Calculated properties

| formula | symmetry | functional | energy above the convex hull [meV/atom] | cohesive energy [eV atom⁻¹] | electronic DOS g(E_F) [per eV per atom] | unenhanced Sommerfeld coefficient γ [mJ/(mol K²)] | crystal density [g/cm3] | energy of formation including the spin-orbit interaction [eV atom⁻¹] |
|---|---|---|---|---|---|---|---|---|
| La₂Pd₉Bi | P4/mmm, No. 123 | r2SCAN | 35 | 4.53 | 0.25 | 7.1 | 11.04 | -0.592 |